Computed values

We ran r2SCAN meta-GGA on BaSmCuS3 (Cmcm, #63) and found that its bulk modulus K is 56 GPa.
When Zr2O(PO4)2 (Cmce) is calculated with r2SCAN meta-GGA, the bulk modulus K is 161 GPa.